Calculated properties

When Cs2AgI (space group P4/mmm) is calculated with MGGAC, the directional harmonic mean hole mass ⟨1/m_h*⟩⁻¹ is 0.364 m_e.

When W3Zn3O8 (space group R-3m) is calculated with TM (remark: doubtful: it includes the strain energy of another functional's geometry), the E_f is -1.47 eV per atom.

We ran HSE on RbAlO2 (space group Fd-3m, no. 227) and found that its calculated E_g^dir is 5.09 eV and its calculated band gap including spin-orbit coupling is 5.09 eV.

When Ca4Ti3SnSi4O20 (space group P-1, no. 2) is calculated with r²SCAN, the K/μ is 1.90, the longitudinal sound velocity is 7.71 km/s, the transverse sound velocity is 4.29 km/s, the average sound speed v_avg is 4.77 km/s, the Debye temperature θ_D is 626 K and the κ_ph,min is 1.8 W m-1 K-1.

When SrRuIrO6 (space group P312, no. 149) is calculated with r2SCAN and HSE06, the frequency of the most intense IR-active phonon is 546 cm-1, the maximum IR mode intensity is 5514 km/mol, the sum of IR intensities is 9828 km/mol and the maximum polar-mode LO frequency ω_LO is 687 cm-1.

We ran r²SCAN on Co3Pt (space group Cmmm, no. 65) and found that its ρλ figure of merit along the worst transport axis is 9.32 ×10⁻¹⁶ Ω m² and its current spin polarization is 42 %.

When Na on Pd's site in Na2PdP2O7 (space group C2/c) (in the growth that favours it most) is calculated with r2SCAN with HSE06 band edges (remark: further charges may be stable), the formation energy in the 0 charge state with the Fermi level at the valence band maximum is 0.99 eV and the formation energy in the -1 charge state with the Fermi level at the valence band maximum is 2.48 eV.

We ran HSE on the (111) NbMoO4 surface (space group Cmmm, no. 65) (terminated by 2 O over NbMo, from the bulk band edges) and found that its surface ionization potential is 5.03 eV.